compound  space group  theory  remark  ΔE$_f$ [eV per atom]  experiment
hexagonal IrScTi  No. 189  OFR2  -  -0.78  -
hexagonal AlCLuO  No. 186  r2SCAN  -  -1.88  -
tetragonal nickel aluminum oxide  No. 91  r2SCAN+U  -  -2.79  NiAl2O4 (Fd-3m): formation enthalpy -2.8367 eV/atom (298 K)
tetragonal Au$_2$ScY$_2$  No. 127  N12  doubtful: it includes the strain energy of another functional's geometry  -0.56  -
tetragonal AuLaPd$_4$Si  No. 123  r2SCAN  -  -0.66  -
tetragonal AlCu$_2$S$_4$Sr  No. 121  r2SCAN  -  -1.12  -
orthorhombic beryllium bromide  No. 72  r2SCAN  -  -1.17  formation enthalpy -353.5 kJ/mol (298.15 K)
tetragonal CoCu$_4$PdZn$_6$  No. 139  r2SCAN+rVV10  -  -0.13  -
tetragonal BiHf$_2$NaTa$_5$  No. 129  r2SCAN  -  0.01  -
hexagonal MoN$_2$Ti  No. 194  WC  doubtful: it includes the strain energy of another functional's geometry  -1.20  -
ZrAsSe  Immm  r2SCAN  -  -1.28  -
Ag4InP10  R3m  r2SCAN  -  -0.07  -
cubic LiPtScSi  No. 216  WC  -  -0.94  -
triclinic C$_6$H$_6$I$_2$N$_2$O  No. 2  LDA  doubtful: it includes the strain energy of another functional's geometry  -0.35  -
monoclinic CuLa$_2$O$_6$Ti  No. 15  HSE06  -  -2.90  -
monoclinic boron trioxide  No. 9  r2SCAN+rVV10  -  -2.52  B2O3 (phase not stated): formation enthalpy -1272.8 kJ/mol, or -2.6383 eV/atom (298 K, crystalline)
Mg3MoN4  I-42m  HSE06  -  -0.80  -
cubic BiNaSrZn  No. 216  HSE06  -  -0.47  -
inyoite (CaB$_3$O$_3$(OH)$_5$·4H$_2$O)  -  MS2  -  -1.55  -
triclinic Cr$_6$O$_{11}$  No. 2  r2SCANh  -  -2.21  -
rhombohedral F$_6$MnSn  No. 148  r2SCAN+U  -  -2.85  -
trigonal Cd$_2$MgTe$_3$  No. 156  HSE06  -  -0.73  -
TaNbWSi6  Fmm2  PET-MAD-S 1.6 (machine-learned potential)  -  -0.37  -
6H-barium ruthenate  No. 194  LDA  doubtful: it includes the strain energy of another functional's geometry  -2.22  -